Calculated properties

crystal  space group  case  theory  result
AgCuSc2  P4/mmm, #123  -  r2SCAN  absorption of a small sphere in water (400 to 700 nm) 27 μm²/μm³; absorption of a small sphere in water (700 to 1350 nm) 9.0 μm²/μm³
β1-NiZn  -  -  r2SCAN  unscreened plasma energy of free electrons 6.32 eV; least unscreened plasma energy over polarisations 5.39 eV; lowest plasmon 13.72 eV; plasmonic quality −ε1/ε2 at 633 nm 0.49; sunlight absorbed by an opaque piece 37 %; daylight through a 10 nm film 35 %
O6SbSr2Y  R-3, #148  -  HLE16  mean electronic relative permittivity 3.502; long-wavelength refractive index (mean over directions) 1.871; birefringence (extraordinary less ordinary index) -0.026
Ac2LaNpO8  P2/m, #10  -  r2SCAN  mean electron mass 4.80 electron masses
H12K2N6Sn  R-3, #148  -  HSE06  electronic permittivity 2.51; refractive index 1.58; birefringence 0.025; reflectance below the gap 0.051; electronic polarisability 18.5 Å³ per formula unit
C6H20FeN14O8  P-1, #2  -  r2SCAN+rVV10  bulk modulus 24 GPa
BrCsIIn  Pm, #6  -  r2SCAN + spin-orbit coupling  valence spin splitting 32 meV; valence spin splitting coefficient α 0.41 eV Å; conduction spin splitting 96 meV
C9H7NO4Zn  C2/c, #15  vacant oxygen site, 8f site at (0.06, 0.1, 0.57), in equilibrium with the host's decomposition products  r2SCAN+rVV10 with HSE06 band edges  formation energy with Fermi level at valence band top (charge +2) -0.66 eV; formation energy with Fermi level at valence band top (charge +1) -0.08 eV; formation energy with Fermi level at valence band top (charge 0) 1.93 eV; formation energy with Fermi level at valence band top (charge -1) 6.10 eV